First-principles data

Ba₃CuIn₂ (C2/c, no. 15) by DFT (r2SCAN) → quadrupole coupling size (In) 125 MHz, highest NQR line (In) 19.2 MHz
Hf₂SbAs (P6₃/mmc, no. 194) by DFT (r2SCAN) → quadrupole coupling size (Sb) 34.4 MHz, highest NQR line (Sb) 10.3 MHz, field gradient Vzz (As) 1.35 ×10²¹ V/m², field gradient's asymmetry (As) 0.00, quadrupole coupling size (As) 10.2 MHz, highest NQR line (As) 5.09 MHz
Sr2Ir5Ga4 (Fmmm) by DFT (r2SCAN) → quadrupole coupling size (Ga) 45.6 MHz, highest NQR line (Ga) 24.6 MHz
Sr2Pt7AlP3 (I-4m2) by DFT (r2SCAN) → quadrupole coupling size (Al) 0.900 MHz, highest NQR line (Al) 0.270 MHz
MnIn2IO8 (Cmmm) by DFT (r2SCAN) → quadrupole coupling size (In) 174 MHz, highest NQR line (In) 28.8 MHz, field gradient Vzz (I) 5.50 ×10²¹ V/m², field gradient's asymmetry (I) 0.54, quadrupole coupling size (I) 91.5 MHz, highest NQR line (I) 26.1 MHz
MgAl3 (P63/mmc) by DFT (r2SCAN) → quadrupole coupling size (Al) 0.593 MHz, highest NQR line (Al) 0.177 MHz
La₂Ag₃Zn₄In (P4̄m2, no. 115) by DFT (r2SCAN) → quadrupole coupling size (In) 169 MHz, highest NQR line (In) 28.2 MHz
Cs₂BaHgBr₆ (P2₁/c, no. 14) by r2SCAN+rVV10 → quadrupole coupling size (Ba) 9.13 MHz, highest NQR line (Ba) 5.01 MHz